DFT results

Crystal & Space group & Method & States at Fermi level with spin-orbit coupling [per eV per atom] \\
\hline
YNi4Sn6 & I-42m & DFT (r2SCAN) & 0.46 \\